Computed values

Q: What does HSE06 with spin-orbit coupling give for monoclinic Ge3As2Te6 (C2/m)?
A: The valley splitting of the valence edge in HSE06 is 0.000 meV, the share of Rashba's pattern in the conduction edge's spins in HSE06 is 0.00 % and the share of Rashba's pattern in the valence edge's spins in HSE06 is 0.00 %.